DFT results

compound, space group, theory, result
K2NiP2, "Cmcm, no. 63", r²SCAN, volume of the unit cell 488.0 Å³; number of atoms in the cell 20
WAs2Te2, P3m1, r2SCAN+D4, volume of the unit cell 130.8 Å³; number of atoms in the cell 5; volume per atom 26.16 Å³
Cs2TlAgBr6, "Fm-3m, no. 225", GGA-PBE, volume of the unit cell 1443 Å³; number of atoms in the cell 40
ε-titanium(II) hydride, "I4/mmm, no. 139", PET-OMAD-S (machine-learned potential), volume of the unit cell (Z = 2) 41.68 Å³
Pb4VSb3O13, "Cm, no. 8", r2SCAN+U, volume of the unit cell 580.4 Å³; number of atoms in the cell 42; volume per atom 13.82 Å³
AlBrI2, P-1, PET-OMat-S+D3(BJ) (machine-learned potential), volume of the unit cell 308.1 Å³; number of formula units Z 2
Pb2SeTe, "R-3m, no. 166", PET-OMAD-S (machine-learned potential), volume of the unit cell (hexagonal axes) 370.3 Å³; number of formula units Z 3
BaCaAlF7, P2/c, r2SCAN+rVV10, volume of the unit cell 529.6 Å³; number of atoms in the cell 40
Ag2ZnGeTe4, "I-42m, no. 121", r²SCAN, volume of the unit cell 489.9 Å³; number of formula units Z 2; volume per atom 30.62 Å³
Co8N, Fm-3m, LDA, volume of the unit cell (36 atoms) 345.3 Å³
C21H12OS2, P2/c, r2SCAN+D3(BJ), volume of the unit cell 737.5 Å³; number of atoms in the cell 72; volume per atom 10.24 Å³
LiK2BiCl6, "R3, no. 146", r²SCAN, volume of the unit cell (hexagonal axes) 832.7 Å³; number of atoms in the cell 30
HfAg5, P4/mmm, GGA-PBEsol, volume of the unit cell 104.0 Å³; number of atoms in the cell 6
CsTiSeS2, "P-1, no. 2", HSE06, volume of the unit cell (Z = 2) 320.9 Å³; volume per atom 32.09 Å³
Ruddlesden-Popper Rb3Cd2Cl7, -, GGA-PBEsol, volume of the unit cell (Z = 2) 703.5 Å³
Al2HfS5, "P-1, no. 2", r2SCAN+rVV10, volume of the unit cell (Z = 2) 321.4 Å³; volume per atom 20.09 Å³
UFeAs2, "P4/nmm, no. 129", GGA-PBEsol, volume of the unit cell (8 atoms) 132.7 Å³
SiC, P3m1, rev-vdW-DF2, volume of the unit cell 128.9 Å³; number of atoms in the cell 12
bcc elemental ruthenium, -, GGA-PBE, volume of the unit cell (2 atoms) 28.71 Å³
Ni5InCu4Bi2, "Cm, no. 8", MACE-MPA-0 (machine-learned potential), volume of the unit cell (24 atoms) 346.1 Å³
CuZn7, R-3m, GGA-PBEsol, volume of the unit cell (hexagonal axes) 326.2 Å³; number of atoms in the cell 24
Ca2TiMoO6, "Fm-3m, no. 225", GGA-PBE, volume of the unit cell 482.5 Å³; number of atoms in the cell 40; volume per atom 12.06 Å³
NiGeTeO6, P-31c, r2SCAN+U, volume of the unit cell 190.6 Å³; number of formula units Z 2
Sc2Nb2CN3, "R-3m, no. 166", PET-MAD-S 1.6 (machine-learned potential), volume of the unit cell (hexagonal axes) 271.7 Å³; number of atoms in the cell 24